formula, symmetry, case, theory, result
AsI3, "R-3, #148", 300 K, r²SCAN+rVV10, "median group velocity vg of the heat carriers in the direction of maximum thermal conductivity 0.90 km/s; median phonon lifetime (heat-carrying modes, κ_max direction) 6.7 ps"
Cs2H2SeS, "Pm, #6", -, hybrid DFT (HSE06), computed Eg 3.9 eV